Simulation summary

Compound & Space group & Method & Small-sphere absorption in water over the 400–700 nm range [μm²/μm³] & Small-sphere absorption in water over the 700–1350 nm range [μm²/μm³] \\
\hline
Y2RhB6 & Pbam & DFT-r2SCAN & 13 & 6.2 \\
PdAu6Sn & P-6m2 & DFT-r2SCAN & 20 & 3.3 \\
SrCa4Ir & Immm & DFT-r2SCAN & 49 & 9.3 \\
Y3ScPd2 & Immm & DFT-r2SCAN & 24 & 6.4 \\
Sc6SbAs2Se3 & C2/m & DFT-r2SCAN & 13 & 15 \\
Y3RhAg & C2/m & DFT-r2SCAN & 21 & 5.7 \\
Zr3RhAu2Zn3 & P-62m & DFT-r2SCAN & 13 & 6.5 \\
TiPt14Cu & P4/mmm & DFT-r2SCAN & 11 & 2.4 \\
Mg2Ga & P-62m & DFT-r2SCAN & 6.7 & 2.4 \\
BaSr3Au & Pm-3m & DFT-r2SCAN & 48 & 8.8 \\
Y2NiPt3In2 & P3m1 & DFT-r2SCAN & 23 & 5.7 \\
PtZn5 & C2/m & DFT-r2SCAN & 15 & 3.3 \\